- Sc2CoCaSbI4 [R3m, rhombohedral], start: r²SCAN: G0W0 from r2SCAN lowest direct Eg^QP (G0W0 from r2SCAN) 1.47 eV, ΔEg (direct minus fundamental, G0W0 from r²SCAN) 0.21 eV
- LaBiO3 (lanthanum bismuth oxide) [R3c, rhombohedral], start: r²SCAN: G0W0 from r2SCAN lowest direct Eg^QP (G0W0 from r2SCAN) 4.93 eV, ΔEg (direct minus fundamental, G0W0 from r²SCAN) 0.15 eV
- GeSi8 [F-43m, cubic], start: r²SCAN: G0W0 from r2SCAN lowest direct Eg^QP (G0W0 from r2SCAN) 1.39 eV, ΔEg (direct minus fundamental, G0W0 from r²SCAN) 0.10 eV